First-principles data

formula; space group; method; remark; result
PuK3I6; P21/c; r2SCAN+U; -; "sizes of spin moments (with spin-orbit coupling, Pu) 4.76 μB; net spin moment (with spin-orbit coupling) 4.86 μB per formula unit"
VPd2 on AlGaN2(0001); -; r2SCAN with HSE06 band edges; this method failed its lab check; "electron barrier 1.80 eV; hole barrier 2.38 eV"